Calculated properties

PET-OMAD-S (machine-learned potential) gives tetragonal rutile tin(IV) oxide a cell volume V of 73.09 Å³ and a number of atoms in the cell of 6.
hybrid DFT (HSE06) gives Ag$_3$Te$_6$BrCl$_2$ (No. 1) a cell volume V (12 atoms) of 362.8 Å³ and a volume per atom of 30.23 Å³.
DFT (r2SCAN) predicts that KNbTe$_2$ (No. 166) has a volume of the unit cell (hexagonal axes, Z = 3) of 369.5 Å³.
DFT (r2SCAN) gives Cs$_2$AgBr (No. 123) a unit cell volume of 169.1 Å³ and a number of formula units Z of 1.
DFT-PBEsol predicts that Pb$_4$Sn$_4$S$_2$TeSe$_5$ (No. 6) has a unit cell volume of 435.6 Å³, a number of formula units Z of 1 and a volume per atom of 27.22 Å³.
DFT (r2SCAN) gives HfV3C (Pnma) a cell volume V of 256.6 Å³ and a number of atoms in the cell of 20.
DFT-PBEsol gives GaScN$_2$ (No. 156) a volume of the unit cell of 102.0 Å³, a number of formula units Z of 2 and a volume per atom of 12.74 Å³.
DFT-PBEsol gives La3P2S (P-3m1) a volume of the unit cell of 156.1 Å³ and a number of atoms in the cell of 6.
DFT (LDA) gives Ge$_5$STe$_4$ (No. 8) a volume of the conventional unit cell of 480.3 Å³ and a number of formula units Z of 2.
r2SCAN+rVV10 gives Cs2Se3 (Cmc21) a unit cell volume of 740.6 Å³ and a number of atoms in the cell of 20.
DFT-PBEsol predicts that antifluorite rubidium(I) oxide has a unit cell volume (12 atoms) of 299.2 Å³ and a volume per atom of 24.94 Å³.
DFT (r2SCAN) predicts that In$_3$Pb (No. 221) has a volume of the conventional unit cell of 110.8 Å³, a number of atoms in the cell of 4 and a volume per atom of 27.69 Å³.
DFT-PBEsol gives hafnium zirconate (No. 19) a cell volume V of 275.6 Å³ and a number of atoms in the cell of 24.
SCAN predicts that Ga$_2$AlP$_2$As (No. 156) has a unit cell volume (Z = 1) of 127.6 Å³.
revPBE predicts that spinel zinc aluminum sulfide has a conventional cell volume of 1050 Å³, a number of formula units Z of 8 and a volume per atom of 18.74 Å³.
DFT (r2SCAN) predicts that titanium(IV) oxide (No. 180) has a volume of the conventional unit cell (9 atoms) of 178.1 Å³.
DFT-PBEsol gives Ni$_2$Pt$_2$TiSi$_3$ (No. 3) a conventional cell volume (8 atoms) of 104.5 Å³ and a volume per atom of 13.06 Å³.
DFT (r2SCAN) gives Ge (P43212) a cell volume (12 atoms) of 250.5 Å³.
DFT (r2SCAN) predicts that Ag$_{13}$Au$_2$ (No. 2) has a conventional cell volume of 259.6 Å³ and a number of formula units Z of 1.
DFT (r2SCAN) gives InAlBP$_3$ (No. 156) a volume of the conventional unit cell of 115.2 Å³ and a number of atoms in the cell of 6.
MACE-MPA-0 (machine-learned potential) predicts that SnGeBi$_4$Se$_8$ (No. 160) has a unit-cell volume (hexagonal axes) of 1346 Å³ and a number of formula units Z of 3.
DFT (r2SCAN) predicts that Ba$_2$CuO$_3$ (No. 12) has a unit-cell volume (12 atoms) of 204.3 Å³.
DFT-PBE predicts that V$_3$HC$_2$O$_2$ (No. 164) has a cell volume V (8 atoms) of 69.44 Å³.
DFT (r2SCAN) gives BeCdSn2P4 (I-4) a cell volume V (Z = 2) of 360.6 Å³ and a volume per atom of 22.54 Å³.